Calculated properties

## CoCuMnO₄ (Imma)
r²SCAN results
cell volume V: 269.1 Å³
number of formula units Z: 4

## rhodium silicide (RhSi) (P2₁/c)
BLYP results
unit cell volume (8 atoms): 115.6 Å³

## fluorite-type SiO2 (Fm-3m)
PW91 results
unit cell volume (Z = 4): 95.50 Å³

## CuLuPd₂ (Pnma)
r²SCAN results
volume of the unit cell: 267.8 Å³
number of formula units Z: 4

## La3VO6 (Cmc21)
r2SCAN+U results
cell volume (40 atoms): 640.4 Å³

## AgSH (P213)
r²SCAN results
unit-cell volume (Z = 4): 253.7 Å³
volume per atom: 21.14 Å³

## cesium hexafluoroaurate (CsAuF₆) (R3̄m)
PET-MAD-S 1.6 (machine-learned potential) results
cell volume V (hexagonal axes): 447.9 Å³
number of formula units Z: 3
volume per atom: 18.66 Å³

## Ga₃N₅Sr₃ (C2/c)
r²SCAN results
unit cell volume: 1375 Å³
number of atoms in the cell: 88
volume per atom: 15.63 Å³

## ISSm (P2₁/c)
GGA-PBE results
cell volume: 364.0 Å³
number of formula units Z: 4

## MgAs2 (I4122)
GGA-PBEsol results
conventional cell volume (12 atoms): 284.3 Å³

## BiHfPd (P6̄2m)
r²SCAN results
unit cell volume: 187.6 Å³
number of formula units Z: 3

## LuSc3Zn2In2 (I4mm)
r²SCAN results
unit cell volume: 334.1 Å³
number of formula units Z: 2
volume per atom: 20.88 Å³

## IrAuSn4 (P4/mmm)
r²SCAN results
volume of the unit cell (6 atoms): 139.0 Å³

## Tl2CdSnSe4 (I-42m)
r²SCAN results
cell volume V (Z = 2): 461.8 Å³
volume per atom: 28.86 Å³

## Al₂GaIn₂P₅ (Pm)
GGA-PBE results
volume of the conventional unit cell: 458.8 Å³
number of formula units Z: 2
volume per atom: 22.94 Å³

## K2Au2GeSe4 (Fddd)
GGA-PBE results
volume of the unit cell (72 atoms): 2143 Å³

## AlGa₃Mn₄Nb₄Ni₄ (P4̄3m)
PET-OMat-S (machine-learned potential) results
volume of the conventional unit cell: 216.2 Å³
number of formula units Z: 1

## Ba₃CdO₈Sn₂ (Pm)
r²SCAN results
conventional cell volume: 226.5 Å³
number of atoms in the cell: 14
volume per atom: 16.18 Å³

## In2PSb (Pmn21)
vdW-DF3-opt2 results
cell volume V (8 atoms): 243.5 Å³

## Ag2Bi2SeSF4 (Amm2)
r²SCAN results
unit cell volume (20 atoms): 414.1 Å³
volume per atom: 20.71 Å³

## AgCsP₂S₆ (Imm2)
PET-OMat-S+D3(BJ) (machine-learned potential) results
remark: doubtful: it relaxed to a cell whose proportions differ from the given one's by over 8%
unit cell volume: 527.9 Å³
number of formula units Z: 2
volume per atom: 26.40 Å³

## As (Pm-3m)
SCAN+rVV10 results
cell volume V (1 atom): 19.37 Å³

## CsTlNiF6 (Imma)
r2SCAN+U results
unit-cell volume: 634.7 Å³
number of atoms in the cell: 36

## AgCu₂Pt (R3̄m)
PET-OMat-S (machine-learned potential) results
volume of the unit cell (hexagonal axes): 345.2 Å³
number of atoms in the cell: 24
volume per atom: 14.39 Å³